At the self-consistent phonons (a learned potential corrected by PBEsol, on DFT's structure as the potential relaxed it when warm) level, tetragonal TlInSe2 in I4/mcm (temperature: 300) shows a F_vib(300 K) from SCPH with a PBEsol-corrected MLIP of -72.8 meV per atom, a S_vib(300 K) from SCPH with a PBEsol-corrected MLIP of 195.2 J/(mol K) and a dynamical stabilization temperature (SCPH, PBEsol-corrected potential) of 0.0 K. At the self-consistent phonons (a learned potential corrected by PBEsol, on DFT's structure as the potential relaxed it when warm) level, Pb₂BrCl₃ in R3m, rhombohedral (temperature: 300) shows a F_vib(300 K) from SCPH with a PBEsol-corrected MLIP of -68.5 meV per atom, a S_vib(300 K) from SCPH with a PBEsol-corrected MLIP of 282.6 J/(mol K) and a dynamical stabilization temperature (SCPH, PBEsol-corrected potential) of 0.0 K.